DFT results

At the MACE-MPA-0 (machine-learned potential) level, vanadium niobium carbide (VNb₂C₂) (Immm, No. 71) shows a unit cell volume (10 atoms) of 121.6 Å³. According to PBEsol, Sr₂SiGeH₁₂ (R3̄m, No. 166) has a volume of the conventional unit cell (hexagonal axes) of 463.1 Å³, a number of formula units Z of 3 and a volume per atom of 9.647 Å³. According to PBEsol, intermetallic NaBaBi (P6̄2m, No. 189) has a unit cell volume (Z = 3) of 322.6 Å³. At the r2SCAN level, barium palladium tin silicide (BaPdSn₂Si) (I4mm, No. 107) shows a unit cell volume of 245.6 Å³, a number of formula units Z of 2 and a volume per atom of 24.56 Å³. At the LDA level, Al₄P₂AsSb (I4̄, No. 82) shows a volume of the conventional unit cell (16 atoms) of 359.4 Å³. According to PET-OMat-S (machine-learned potential), vanadium aluminum nitride (V₄AlN₃) (P6₃/mmc, No. 194) has a unit-cell volume (Z = 2) of 164.8 Å³. According to MACE-MPA-0 (machine-learned potential), intermetallic CoAgCu (P2₁/m, No. 11) has a conventional cell volume (Z = 2) of 83.70 Å³ and a volume per atom of 13.95 Å³. According to PET-OMat-S (machine-learned potential), intermetallic PdAg₃ (Pm3̄m, No. 221) has a cell volume of 68.40 Å³ and a number of formula units Z of 1. At the PBE level, Ga₄Al₄Si₃GeO₂₀ (P1, No. 1) shows a conventional cell volume (32 atoms) of 377.9 Å³. At the HSE06 level, lithium sodium zinc fluoride (Li₂NaZnF₆) (I4/m, No. 87) shows a conventional cell volume (20 atoms) of 246.4 Å³. At the EAM (force field) level, intermetallic TaNi₃ (Pmmn, No. 59) shows a volume of the unit cell (Z = 2) of 95.45 Å³. At the HSE06 level, platinum telluride (PtTe₂) (P3̄m1, No. 164) shows a unit cell volume (3 atoms) of 75.61 Å³.